Simulation summary

Crystal & Space group & Case & Theory & Remark & r2SCAN activation energy for dissociation of adsorbed NH$_3$ [eV] & E$_{ads}$(dissociated NH$_3$, adjacent fragments, r2SCAN) [eV] & r2SCAN transition-state energy for NH$_3$ dissociation [eV] \\
\hline
Zr-Zn-Ga compound Zr$_2$ZnGa$_3$ & No. 8 & (31$\bar{1}$) face & r2SCAN & on the Ga side of (31−1), N next to Zr, H to Ga and Zr & 1.05 & -1.51 & -0.156 \\